Calculated properties

NdNi4Ag in F-43m by OFR2 => volume of the unit cell 336.2 Å³, number of atoms in the cell 24
Bi4HgNiRb6 in Pmmn by GGA-PBE => unit-cell volume 1115 Å³, number of atoms in the cell 24
Pb3SnTe4 in Pm-3m by r2SCAN+rVV10 => unit-cell volume (8 atoms) 268.9 Å³
TcLi2F6 in P-3m1 by r²SCAN => conventional cell volume (9 atoms) 139.2 Å³
SrK2I2Cl2 in I4/mmm by r2SCAN+rVV10 => unit cell volume (Z = 2) 553.8 Å³, volume per atom 39.56 Å³
Y2Sb4O8BrCl in I4/mmm by r²SCAN => cell volume (32 atoms) 509.6 Å³
HfPt2Ni in I4/mmm by HSE => unit-cell volume 120.8 Å³, number of formula units Z 2
Rh3Ca2Sb in R-3m by r²SCAN => cell volume V (hexagonal axes) 342.5 Å³, number of formula units Z 3